First-principles data

Crystal; Symmetry; Functional; Result
monoclinic Co2LuCaGe2; C2/m; r²SCAN; "volume of the conventional unit cell 215.9 Å³; number of formula units Z 2"
monoclinic GaAlIn2N4; Pm; GFN1-xTB (tight binding); "unit cell volume 118.2 Å³; number of formula units Z 1"
cubic Nb3NaO3; Pm-3m; r²SCAN; "cell volume V 82.11 Å³; number of formula units Z 1"
wurtzite SiGe; -; r²SCAN; cell volume V (4 atoms) 85.12 Å³
MgP4; P21/c; TPSS; "unit-cell volume 197.4 Å³; number of formula units Z 2; volume per atom 19.74 Å³"
Pd2NiSi6; I4/mmm; PET-OMat-S (machine-learned potential); "unit cell volume 275.7 Å³; number of formula units Z 2; volume per atom 15.32 Å³"
trigonal Hf2HgS4; P-3m1; r²SCAN; "unit cell volume 177.2 Å³; number of formula units Z 1; volume per atom 25.32 Å³"
rhombohedral Ga3AsTe3; R3m; GGA-PBEsol; "conventional cell volume (hexagonal axes) 548.8 Å³; number of atoms in the cell 21; volume per atom 26.13 Å³"
rhombohedral In3Rh4Sc; R-3m; PET-OMat-S (machine-learned potential); volume of the unit cell (hexagonal axes, 24 atoms) 404.2 Å³
Mg5AuIn4; P4/mmm; r²SCAN; "unit cell volume 217.4 Å³; number of formula units Z 1"
monoclinic SnCs2ICl3; Cm; r2SCAN+rVV10; "volume of the conventional unit cell (14 atoms) 558.7 Å³; volume per atom 39.91 Å³"
YScAlInN4; Pmm2; PET-OMat-S (machine-learned potential); cell volume V (Z = 1) 95.83 Å³